First-principles data

r2SCAN+rVV10 predicts that Ba₂AuAs in R3m has a conduction-band effective mass of 0.46 m_0.

r²SCAN predicts that Cu2PdF8 in P21/c has a conduction-band effective mass of 17.00 m_0.

r2SCAN+rVV10 predicts that LiGeVTe3 in P21/m has a conduction-band effective mass of 10.00 m_0.

r2SCAN+rVV10 predicts that C₂₀H₂₅NO₅ in P1 has a conduction-band effective mass of 6.10 m_0.

GGA-PBEsol predicts that B8 MgTe (-1% strain applied along the [112̄0] axis) has a conduction-band effective mass of 0.28 m_0.

r²SCAN gives MgGaAlSeS₂Te in P1 a conduction-band effective mass of 0.29 m_0.

DFT-LDA predicts that Na₂ScInI₄Br₂ in P1̄ has a conduction-band effective mass of 0.72 m_0.

r2SCAN+U gives Li3Mn2O5 in P-1 a conduction-band effective mass of 3.30 m_0.

r²SCAN predicts that La₃EuO₄Cl₄ in Pmm2 has a conduction-band effective mass of 8.30 m_0.

GGA-PBEsol gives Cs₂ScAgH₆ in Fm3̄m a conduction-band effective mass of 1.15 m_0.

r²SCAN predicts that Sr₅Ag₂F₁₂ in C2/m has a conduction-band effective mass of 0.72 m_0.

r²SCAN predicts that BaGeOF₄ in Pbcm has a conduction-band effective mass of 0.58 m_0.